[DFT-r2SCAN] K2LaPuO6 (Fm-3m, no. 225): energy of formation = -2.7 eV/atom
[r2SCAN with HSE06 band edges] SrZn2O3 (Immm, no. 71), N_{O}, Wyckoff position 4j (0.5, 0, 0.2): transition level below conduction band (+3/+1) = 2.69 eV, transition level above valence band (+1/0) = 0.65 eV, transition level below conduction band (+1/0) = 2.33 eV, transition level above valence band (0/-1) = 1.26 eV, transition level below conduction band (0/-1) = 1.72 eV
[HSEsol] K7NaCa8Bi8Cl48 (P-3): energy of formation = -1.8 eV/atom
[DFT-r2SCAN] AuSn5As4 (I4/mmm, no. 139): wavelength (dip in reflectance) = 650 nm, reflectance (dip in reflectance) = 72 %
[DFT-r2SCAN] Be2InSi2N5 (R-3m, no. 166): volume = 9 Å³/atom
[DFT-r2SCAN] Ni2Cu3Zn2 (P-1): elastic constant (C45) = 17.1 GPa, elastic constant (C46) = 9.8 GPa, elastic constant (C56) = 10.5 GPa
[DFT-r2SCAN] La2Cu4ZnSn (P-3m1): quadrupole coupling size (Zn) = 31.3 MHz, highest NQR line (Zn) = 9.38 MHz, field gradient Vzz (Sn) = -2.99 ×10²¹ V/m², field gradient's asymmetry (Sn) = 0.00
[r2SCAN+rVV10] Rb2LiEuBr6 (Fm-3m, no. 225): distance to the next valence band of its spin = 0.00 eV
[r2SCAN+rVV10] Ag(001) on Si-ended CoSi(111) (FeSi structure): work of separation = 2.33 J/m², work of adhesion (at most twice the metal's surface energy) = 2.33 J/m², contact angle = 37 degrees, spacing = 1.43 Å
[DFT-r2SCAN] Y2ScCu4Si4 (Immm, no. 71): plasma frequency = 3.16 eV, rms Fermi velocity = 5.67 ×10⁵ m/s, resistivity times mean free path = 29.9 ×10⁻¹⁶ Ω m², lowest plasma frequency = 2.37 eV, highest plasma frequency = 4.03 eV, resistivity times mean free path along best axis = 20.6 ×10⁻¹⁶ Ω m²
[r2SCAN+rVV10] C22H42N4NiO6 (P-1): mean electron mass = 17.00 m_e
[r2SCAN+U] RaCe2VO5 (Immm): hole mass (along a) = 6.2 m_e, hole mass (along c) = 7.0 m_e, hole mass (along b) = 18 m_e
[r2SCAN with HSE06 band edges] scheelite-type LuVO4 (I4_1/a, no. 88), Va_{V} (remark: further charges may be stable): zero phonon line (hole capture at charge 0) = 2.14 eV, relaxation energy (hole capture at charge 0) = 1.32 eV, mean phonon energy (hole capture at charge 0) = 40 meV, classical barrier to nonradiative capture (hole capture at charge 0) = 0.12 eV, emission peak if radiative (hole capture at charge 0) = 0.81 eV, emission width at 300 K (hole capture at charge 0) = 0.67 eV
[DFT-r2SCAN] Ta5Ga2Sn (I4/mcm): plasma frequency = 3.10 eV, rms Fermi velocity = 3.84 ×10⁵ m/s, resistivity times mean free path = 21.2 ×10⁻¹⁶ Ω m², lowest plasma frequency = 2.96 eV, highest plasma frequency = 3.36 eV, resistivity times mean free path along best axis = 18.3 ×10⁻¹⁶ Ω m²
[r2SCAN with spin–orbit coupling] monoclinic CsSnCl3 (P21/c): valence spin splitting = 0.00 meV, valence spin splitting coefficient α = 0.00 eV Å, conduction spin splitting = 0.00 meV, conduction spin splitting coefficient α = 0.00 eV Å
[r2SCAN+rVV10] (101) TiTa4Nb4 surface (I4/mmm, no. 139): work function = 3.8 eV
[DFT-r2SCAN] In (R-3m, no. 166): electrons per atom (filled shells, In 5s) = 1.2, band centre from the Fermi level (filled shells, In 5s) = -4.97 eV, electrons per atom (filled shells, In 5p) = 1.8, band centre from the Fermi level (filled shells, In 5p) = -3.30 eV
[DFT-r2SCAN] (151) Nd3Ni2In2Sn5 surface (Cmmm, no. 65): adsorption energy of whole N2 in r2SCAN = -0.57 eV
[DFT-r2SCAN] Ni5PdB2 (Immm, no. 71) (remark: metallic, and in good metals electrons carry most of the heat): bulk over shear modulus = 2.94, longitudinal sound speed = 6.06 km/s, transverse sound speed = 2.93 km/s, mean sound speed = 3.29 km/s, Debye temperature = 453 K, minimum lattice thermal conductivity = 1.4 W/(m K)
[DFT-r2SCAN] ordered Mg0.5Zn0.5Te (I-42d, no. 122): rms displacement along one axis (Mg, 0 K) = 6.2 pm, rms displacement along one axis (Mg, 300 K) = 13.1 pm, rms displacement along one axis (Zn, 0 K) = 5.1 pm, rms displacement along one axis (Zn, 300 K) = 12.9 pm, rms displacement along one axis (Te, 0 K) = 4.1 pm, rms displacement along one axis (Te, 300 K) = 11.4 pm
[DFT-r2SCAN] La2MnCo3 (Cmcm, no. 63): net moment = 0.0 μB/atom
[DFT-r2SCAN] Mg4NiGa (C2/c, no. 15): interband ε2 (3 eV) = 10, interband ε2 (5 eV) = 2.4
[DFT-r2SCAN] Nb8Pd (I4/mmm, no. 139): lowest optical phonon at the zone centre (negative if imaginary) = 120.1 cm⁻¹
[r2SCAN+U+rVV10] PbMgMnBr6 (P-31c): quadrupole coupling size (Br) = 130 MHz, highest NQR line (Br) = 68.6 MHz
[DFT-r2SCAN] Pt2Zn3Ge2 (P6_3/mmc, no. 194): absorption of a small sphere in water (400 to 700 nm) = 16 μm²/μm³, absorption of a small sphere in water (700 to 1350 nm) = 4.7 μm²/μm³
[DFT-r2SCAN] Au2InSb (Pm) (remark: metallic, and in good metals electrons carry most of the heat): bulk over shear modulus = 3.76, longitudinal sound speed = 3.01 km/s, transverse sound speed = 1.33 km/s, mean sound speed = 1.51 km/s, Debye temperature = 160 K, minimum lattice thermal conductivity = 0.40 W/(m K)
[DFT-PBEsol] PdGa6 (P4/mmm, no. 123): density of states within about 0.2 eV of the Fermi level = 0.334 states/eV per atom
[r2SCAN+rVV10] Pb2SiS4 (P21/c): density = 5.43 g/cm³, energy above competing phases = -22 meV/atom, cohesive energy = 4.09 eV/atom; vs experiment: density = 5.51 g/cm³ (monoclinic, calculated from X-ray cell)
[r2SCAN+rVV10] TlYSe2 (P6_3/mmc, no. 194): field gradient Vzz (Tl) = -7.37 ×10²¹ V/m², field gradient's asymmetry (Tl) = 0.00, field gradient Vzz (Y) = 0.72 ×10²¹ V/m², field gradient's asymmetry (Y) = 0.00, field gradient Vzz (Se) = 2.25 ×10²¹ V/m², field gradient's asymmetry (Se) = 0.00
[r2SCAN+rVV10] Ba3SnP3 (P2_1/c, no. 14), at T = 600 K: frequency below which heat is carried (50%) = 28 cm-1, frequency below which heat is carried (90%) = 92 cm-1
[DFT-r2SCAN] YScTeS (R3m): states at Fermi level with spin-orbit coupling = 0.12 per eV per atom
[r2SCAN+U] AgNiGaF6 (P-31c, no. 163): mean phonon frequency (Ag) = 83 cm-1, mean phonon frequency (Ni) = 232 cm-1, mean phonon frequency (Ga) = 253 cm-1, mean phonon frequency (F) = 310 cm-1